Simulation summary

r²SCAN gives AgLi3Sr4Te4F4 [I-42m, #121] (uniaxially strained by -3% along [110], zero transverse strain) a mean NN distance of 2.612 angstrom, a smallest first-neighbour distance of lithium of 2.723 angstrom and a first-shell Li bond distance (max.) of 3.015 angstrom.

r²SCAN gives Pt6Ru2Cr [C2/m, #12] (at the lattice parameters of CrRu2Rh6) a mean NN distance of 2.586 angstrom and an average nearest-neighbor distance at the 12-coordinate Pt site of 2.683 angstrom.

GGA-PBEsol predicts that a (001) slab of NiPdCo3 [Cmcm, #63] (d_slab = 8.1 Å) has a mean NN distance of 2.411 angstrom, a slab thickness between the outermost nuclei of 6.541 angstrom and a shortest interatomic distance of 2.360 angstrom.

r²SCAN gives Ag5Cd2 [P-1] (on the lattice of Ag5Zn2) a mean NN distance of 2.796 angstrom and an average nearest-neighbor distance at the 12-coordinate Cd site of 2.858 angstrom.

HSE predicts that orthorhombic ZrPbO3 (biaxially strained by +3% in the (001) plane, cell otherwise fixed) has a mean NN distance of 2.143 angstrom, a smallest first-neighbour distance of zirconium of 2.013 angstrom and a first-shell Zr bond distance (max.) of 2.427 angstrom.

HSE predicts that PtSr2H4 [I4/mmm, #139] (biaxially strained by +2% in the (001) plane, cell otherwise fixed) has a mean NN distance of 2.106 angstrom, a smallest first-neighbour distance of strontium of 2.446 angstrom and a first-shell Sr bond distance (max.) of 2.795 angstrom.

HSE gives a (010) slab of Al2Ga3NP4 [Cm, #8] (d_slab = 3.7 Å) a mean NN distance of 2.105 angstrom, a slab thickness between the outermost nuclei of 2.947 angstrom and a shortest interatomic distance of 1.807 angstrom.

r²SCAN predicts that MoLuO4Cl [P-1, #2] (biaxially strained by +2% in the (001) plane, cell otherwise fixed) has a mean NN distance of 1.968 angstrom, a smallest first-neighbour distance of chlorine of 2.697 angstrom and a first-shell Cl bond distance (max.) of 2.709 angstrom.

r²SCAN gives BiScLa3Sb3 [Amm2, #38] (at the lattice parameters of La3YBiSb3) a mean NN distance of 3.186 angstrom and an average nearest-neighbor distance at the 6-coordinate Sc site of 3.139 angstrom.

GGA-PBEsol predicts that a (101) slab of Ni4Pd [I4/mmm, #139] (d_slab = 10.1 Å) has a mean NN distance of 2.416 angstrom, a slab thickness between the outermost nuclei of 9.142 angstrom and a shortest interatomic distance of 2.358 angstrom.

r²SCAN gives Ni3Ti [Pm-3m, #221] (at the lattice parameters of TiIr3) a mean NN distance of 2.728 angstrom and an average nearest-neighbor distance at the 12-coordinate Ni site of 2.728 angstrom.

HSE predicts that GaInBP3 [P3m1, #156] (biaxially strained by +1% in the (0001) plane, cell otherwise fixed) has a mean NN distance of 2.214 angstrom, a smallest first-neighbour distance of indium of 2.447 angstrom and a first-shell In bond distance (max.) of 2.522 angstrom.

r²SCAN predicts that Tl6WO12 [R-3] (+6.75% shear strain between [11-20] and [0001]) has a mean NN distance of 2.054 angstrom, a smallest first-neighbour distance of oxygen of 1.909 angstrom and a first-shell O bond distance (max.) of 2.417 angstrom.

r²SCAN gives TiIrCu [I4mm] (on the lattice of TiNiCu) a mean NN distance of 2.547 angstrom and an average nearest-neighbor distance at the 10-coordinate Ir site of 2.571 angstrom.

GGA-PBEsol gives NbHfN2 [P63/mmc, #194] (at the lattice parameters of HfZrN2) a mean NN distance of 2.261 angstrom and an average nearest-neighbor distance at the 6-coordinate Nb site of 2.274 angstrom.

r²SCAN gives a (010) slab of RuLaSi2 [P21/m, #11] (d_slab = 6.1 Å) a mean NN distance of 2.566 angstrom, a slab thickness between the outermost nuclei of 4.182 angstrom and a shortest interatomic distance of 2.312 angstrom.

GGA-PBEsol gives a film, in (110) orientation, of IrMoTaTi (thickness of about 9 Å, with substitution of the outermost Ir by Co) a mean NN distance of 2.568 angstrom, an out-of-plane distance between the outermost atoms of 6.517 angstrom and a distance from a substituent to the closest unsubstituted atom of the slab of 2.440 angstrom.

r²SCAN gives Ga2Fe3Si4 [Cmcm, #63] (at the lattice parameters of Fe3Al2Si4) a mean NN distance of 2.354 angstrom and an average nearest-neighbor distance at the 11-coordinate Ga site of 2.618 angstrom.

r²SCAN gives CaCsSb [P4/nmm, #129] (at the lattice parameters of CsSrSb) a mean NN distance of 3.551 angstrom and an average nearest-neighbor distance at the 4-coordinate Ca site of 3.245 angstrom.

r²SCAN gives Ni5Ag [Pmmm, #47] (at the lattice parameters of AgCu5) a mean NN distance of 2.482 angstrom and an avg. 1NN shell distance (Ni site) of 2.561 angstrom.

r²SCAN gives AgCaAs [P63mc, #186] (at the lattice parameters of CaAgSb) a mean NN distance of 2.910 angstrom and an average nearest-neighbor distance at the 10-coordinate As site of 3.188 angstrom.

r²SCAN predicts that HfNb8 [I4/mmm, #139] (at the lattice parameters of Nb8V) has a mean NN distance of 2.777 angstrom and an average nearest-neighbor distance at the 8-coordinate Hf site of 2.900 angstrom.

HSE predicts that BaHfSb2O8 [C2/m] (+1.5% biaxial strain in the (001) plane, other dimensions held) has a mean NN distance of 1.956 angstrom, a smallest first-neighbour distance of hafnium of 2.019 angstrom and a first-shell Hf bond distance (max.) of 2.097 angstrom.

GGA-PBEsol predicts that Ni12Pt3Fe [P4/mmm, #123] (at the lattice parameters of FeCo3Ni12) has a mean NN distance of 2.422 angstrom and an average nearest-neighbor distance at the 12-coordinate Pt site of 2.471 angstrom.